DFT results

## Sr4Zn3Ga [Pm], element: H
r²SCAN results
average binding energy of interstitial H: 0.67 eV
relative volume change on filling with hydrogen: -0.1 %
hydrogen atoms accommodated per host formula unit: 1
energy above the convex hull of competing phases when fully loaded with hydrogen: 39 meV/atom
volume expansion per absorbed hydrogen atom: -0.17 Å³